{"compound": "Ra2LuCmO6", "space_group": "Fm-3m", "method": "r²SCAN", "atomic volume [Å³ per atom]": 16.5}